## Bi2AgBa2 in C2/m, #12
r2SCAN+rVV10 results
reflectivity at 450 nm: 41 %
reflectivity at 550 nm: 45 %
reflectivity at 633 nm: 46 %
reflectivity at 650 nm: 45 %

## Zr3Co on a 4H-SiC(000-1) substrate
r2SCAN with HSE06 band edges results
remark: this method failed its lab check
φ_Bn: 0.88 eV
φ_Bp: 2.26 eV

## HgMgSe2 in I-42d, #122
r2SCAN, without spin-orbit coupling, at 300 K results
m*_DOS,e: 0.14 m_e
hole DOS mass: 1.73 m_e

## Nb4TiTe8 in P63/mmc, #194
PBEsol results
remark: the magnetic order is undecided
largest atomic magnetic moment: 0.23 μ_B
spontaneous magnetization: 0.01 T
absolute spin polarisation at the Fermi level: 68 %
energy change from FM to the most stable non-FM ordering: 1 meV per magnetic atom

## Ni9NdSi2 in I41/amd, #141
r2SCAN results
bulk modulus: 186 GPa

## Sn2Cu9Sc in R-3m, #166
r2SCAN results
interband contribution to ε_2 at 0.5 eV: 118
interband contribution to ε_2 at 0.75 eV: 77
interband contribution to ε_2 at 1 eV: 79
interband contribution to ε_2 at 1.25 eV: 43
interband contribution to ε_2 at 1.5 eV: 27
interband contribution to ε_2 at 2 eV: 19

## Zn2MgS3 in Imm2, #44, Li on the Zn site
r2SCAN with HSE06 band edges results
(0/-) defect level above the top of the valence band: 0.58 eV
(0/-) defect level below the bottom of the conduction band: 3.11 eV

## YBa2F7 in P21/c, #14
r2SCAN results
single-axis rms displacement u_rms (Ba, 0 K): 0.037 Å
single-axis rms displacement u_rms (Y, 0 K): 0.037 Å
single-axis rms displacement u_rms (F, 0 K): 0.068 Å